cubic perovskite MoBaO3, Mo-site Ca, 1 in every 8 substituted by PBEsol+DMFT → largest lasting moment of a d shell in the paramagnet 1.149 μB, largest instantaneous moment of a d shell 1.987 μB
In2Ti3(10-11) surface (space group R-3m), thickness t = 3.9 Å by PBEsol+DMFT → largest lasting moment of a d shell in the paramagnet 0.590 μB, largest instantaneous moment of a d shell 1.772 μB, mass enhancement of the quasiparticles 1.550